Simulation summary

## LiCoInF6 [P42nm, tetragonal]
r²SCAN+U results
electron density of states mass: 0.59 m_e
effective density of conduction states at 300 K: 1.1e+19 per cm³
distance to the next conduction band of its spin: 0.46 eV
hole density of states mass: 31 m_e
effective density of valence states at 300 K: 4.3e+21 per cm³
distance to the next valence band of its spin: 0.00 eV

## Zr3Ir2 [P-3m1, trigonal]
r2SCAN results
mean interband ε2 from 800 to 2500 nm: 26

## V3WRu2 [P4/mmm, tetragonal]
r2SCAN results
absorption of a small sphere in water (400 to 700 nm): 7.5 μm²/μm³
absorption of a small sphere in water (700 to 1350 nm): 3.4 μm²/μm³

## La2TiO5 [Pnma], Nb on Ti's site
r²SCAN with HSE06 band edges results
unpaired electrons (charge +1): 0.00
unpaired electrons (charge 0): 1

## AuTa2F12 [P-1, triclinic]
r²SCAN+rVV10 and HSE06 results
electronic permittivity: 2.36
ionic permittivity: 3.22
refractive index: 1.54
birefringence: 0.074
reflectance below the gap: 0.045
electronic polarisability: 15.8 Å³ per formula unit

## Zr3PdPt2In3 [P-62m]
r2SCAN results
shear modulus: 63.1 GPa
Young's modulus: 166 GPa
Poisson ratio: 0.31
density: 10.6 g/cm³
hydrostatic bulk modulus: 146 GPa
universal anisotropy index: 0.50

## K2Mn3V2O8(CO3) [P63/m, hexagonal]
r²SCAN+U results
rms displacement at 298 K (K, c): 0.106 Å
rms displacement at 298 K (K, perpendicular to c): 0.127 Å
rms displacement at 298 K (Mn, c): 0.091 Å
rms displacement at 298 K (Mn, perpendicular to c): 0.088 Å
rms displacement at 298 K (V, c): 0.069 Å
rms displacement at 298 K (V, perpendicular to c): 0.076 Å

## TlPb2NpO8 [Cmmm, orthorhombic]
HSE06 results
computed band gap: 0.00 eV